Crystal & Symmetry & System & Functional & Remark & Result \\
\hline
CsSnS$_{3}$ & - & slab cut parallel to the (110) plane, roughly 7 Å in thickness, outermost S sites occupied by O & HSE & - & EA 2.26 eV \\
SnI$_{2}$O$_{6}$F$_{2}$ & - & substitutional Cl on the O site ($\mathrm{Cl_{O}}$) (site 1 of 3) in a sheet, substitution level 1/18 & HSE & doubtful & EA 5.07 eV \\
(001)-oriented Cu$_{2}$ZrF$_{8}$ surface & I222 & outermost layer 2 F, subsurface Cu and 2 F, from the bulk band edges & HSE & - & surface EA 4.33 eV \\
HgAsP & R3m & (11-20) surface, 7.0 Å film & HSE & - & surface EA 4.61 eV \\
(110)-oriented α-manganese sulphate surface & - & outermost layer a half-occupied layer of Mn, subsurface O, from the bulk band edges & r2SCAN+U & - & surface EA 1.67 eV \\
tetragonal TlS & I4/mcm & (301) surface, ending in S over 2 Tl, from the bulk band edges & r2SCAN+rVV10 & - & surface EA 4.22 eV \\
Na2O2 & P-62m & (10-11) surface, ending in half a plane of Na over Na and O, from the bulk band edges & HSE & - & surface EA -0.20 eV \\
(110)-oriented xenotime-type scandium orthoarsenate surface & - & outermost layer 2 O, subsurface ScAs, from the bulk band edges & r²SCAN & - & surface EA 3.85 eV \\
(11-20)-oriented Hf$_{2}$N$_{2}$Se surface & P6$_{3}$/mmc & 3.6 Å thick film & r²SCAN & - & surface EA 4.34 eV \\
(010)-oriented Ba$_{2}$CN$_{2}$I$_{2}$ surface & C2/m & 9.5 Å thick film & GGA-PBEsol & - & surface EA 1.80 eV \\
rhombohedral Sr6BiAl(BO3)6 & R-3 & (3-2-12) surface plane, terminated by half a layer of O, with O, half a layer of O and O beneath, from the bulk band edges & HSE & - & surface EA 0.93 eV \\
(100)-oriented InAl$_{2}$N$_{3}$ surface & Imm2 & 9.6 Å thick film & HSE & - & surface EA 3.45 eV \\